DFT results

| Formula | Symmetry | Case | Method | Remark | m*_DOS (all valleys, 300 K) [m_0] | Effective density of states (300 K) [×10¹⁹ per cm³] | Calculated Seebeck coefficient S at 300 K and 1 × 10¹⁸ cm⁻³ [μV/K] | Modelled peak thermoelectric power factor at 300 K [μW/(cm K²)] | ε∞ | εs |
|---|---|---|---|---|---|---|---|---|---|---|
| Al4CO4 (aluminum tetraoxycarbide) | Cmc2_1, no. 36 | holes in the valence band | PBEsol on HSE06 bands | At their thermal speed the carriers would travel less than 0.5 nm between collisions, so transport in bands, which the calculation assumes, doesn't hold | 22 | 250 | 800 | 3.1 | 3.00 | 5.9 |